DFT results

* Sr4MgAsP7 (Cm, no. 8): GGA-PBEsol cell volume (26 atoms) 631.6 Å³
* MgRuCo2C (P4/mmm): r2SCAN meta-GGA cell volume 57.91 Å³, number of atoms in the cell 5
* Rh2Cd3 (P-3m1, no. 164): GGA-PBEsol cell volume (Z = 1) 92.65 Å³, volume per atom 18.53 Å³
* MgZn7O8 (Cm, no. 8): rigid-ion Morse (force field) cell volume 373.8 Å³, number of formula units Z 2
* Mg2SnHfO6 (R3, no. 146): MACE-MPA-0 (machine-learned potential) cell volume (hexagonal axes) 352.9 Å³, number of formula units Z 3, volume per atom 11.76 Å³
* RaBaSi (Pnma, no. 62): r2SCAN meta-GGA cell volume 484.7 Å³, number of formula units Z 4
* BaZn(SeO3)2 (P21/c, no. 14): r2SCAN meta-GGA cell volume (40 atoms) 657.2 Å³
* Fe4Cu2PtNi (Amm2, no. 38): EAM (force field) cell volume 187.1 Å³, number of atoms in the cell 16